DFT results

With GGA-PBEsol, we obtain for Sc2YGa3N6 (Pm) a conventional cell volume of 130.8 Å³ and a number of atoms in the cell of 12.
With r²SCAN, we obtain for Heusler Ni2HfAl (Fm-3m) a conventional cell volume of 220.6 Å³ and a number of atoms in the cell of 16.
With PBE0-1/3, we obtain for wurtz-stannite Ag2CdSiS4 a conventional cell volume of 358.2 Å³ and a number of atoms in the cell of 16.
With r²SCAN, we obtain for NbCo3 (Fmmm) a conventional cell volume of 194.2 Å³ and a number of formula units Z of 4.
Calculations on HfRuIrAl (F-43m) with r²SCAN yield a conventional cell volume of 243.2 Å³ and a number of atoms in the cell of 16.
Calculations on MgGa4 (Immm) with GGA-PBE yield a conventional cell volume of 190.5 Å³ and a number of atoms in the cell of 10.
With r²SCAN, we obtain for Ti4Co7Ge6 (Im-3m) a conventional cell volume (34 atoms) of 437.4 Å³ and a volume per atom of 12.87 Å³.
Calculations on Ag8Li (P-3m1) with r²SCAN yield a conventional cell volume (9 atoms) of 153.5 Å³.